Calculated properties

| compound | symmetry | case | functional | remark | result |
|---|---|---|---|---|---|
| BaMnSe2 | Pnma | - | r2SCAN meta-GGA | - | mean atomic volume 29.1 Å^3/atom |
| C2H10N2O6P2Zn2 | P21/c | - | r²SCAN+rVV10 | - | elastic tensor component C44 13.0 GPa; elastic tensor component C55 27.3 GPa; elastic tensor component C66 17.6 GPa; elastic tensor component C15 11.6 GPa; elastic tensor component C25 7.7 GPa; elastic tensor component C35 20.5 GPa |
| SrLaInO4 | Pca2_1, #29 | - | r2SCAN meta-GGA | - | elastic tensor component C11 189 GPa; elastic tensor component C12 92.1 GPa; elastic tensor component C13 107 GPa; elastic tensor component C22 150 GPa; elastic tensor component C23 89.6 GPa; elastic tensor component C33 167 GPa |
| SrScZrN3 | I4mm, #107 | - | r2SCAN meta-GGA | - | calculated density 4.77 g/cc; crystal binding energy relative to isolated atoms 6.02 eV atom⁻¹ |
| Y3NiPd2In3 | P-62m, #189 | - | r2SCAN meta-GGA | - | K0 94 GPa |
| NaCmTe2 | R-3m, #166 | - | r²SCAN+rVV10 | - | formation energy -1.48 eV atom⁻¹ |
| La6RhO12 | R-3, #148 | - | r2SCAN meta-GGA | - | energy above the convex hull 45 meV/atom; crystal binding energy relative to isolated atoms 6.39 eV atom⁻¹; calculated density 6.18 g/cc |
| TlInS2 (0001) deposited on LiI (111) | - | - | r²SCAN+rVV10 | - | separation work 0.23 J/m^2; closest atomic contact across the interface 2.77 Å; interfacial dipole shift -0.03 eV |
| LaBi2O4Cl | P4/mmm, #123 | - | r2SCAN meta-GGA | - | formation energy -2.18 eV atom⁻¹ |
| ZnAlSbTe | R3m, #160 | Al-on-Zn antisite (Al_{Zn}) | HSE06 hybrid DFT | - | (+1/−1) level relative to the valence band maximum 1.85 eV; (+1/−1) level's depth below the conduction band minimum 0.20 eV |
| sillenite-type Bi12TiO20 | - | - | r2SCAN meta-GGA | - | root-mean-square displacement of Bi along one axis at 0 K 0.034 Å; root-mean-square displacement of Ti along one axis at 0 K 0.042 Å; root-mean-square displacement of O along one axis at 0 K 0.064 Å |
| Ti7Cr | I4/mmm, #139 | - | MACE-MPA-0 (machine-learned potential) | - | mean atomic volume 16.2 Å^3/atom |
| ordered Sr0.2Ca0.8S | C2/m, #12 | - | r2SCAN meta-GGA | - | K/μ 1.44; speed of longitudinal sound waves 6.34 km/s; sound velocity vT (shear mode) 3.81 km/s; average sound speed v_avg 4.21 km/s; θD 435 K; minimum phonon thermal conductivity 0.93 W m⁻¹ K⁻¹ |
| Rb3Ca2PaS6 | C2/m, #12 | - | r²SCAN+rVV10 shifted to the HSE06 gap | - | n(589 nm, E ⊥ ab) 2.11; index of refraction for b-polarized light (589 nm) 2.18; refractive index n along [100] at λ = 589 nm 2.18 |
| K3Tl3ZnF8 | R-3m, #166 | - | r2SCAN meta-GGA | - | mean atomic volume 20.1 Å^3/atom |
| Bi2O2BrI | P4mm, #99 | - | PBEsol+D3(BJ) | doubtful: it relaxed to a cell whose proportions differ from the given one's by over 8% | lowest optical phonon frequency at Γ (imaginary shown as negative) 69.28 cm-1 |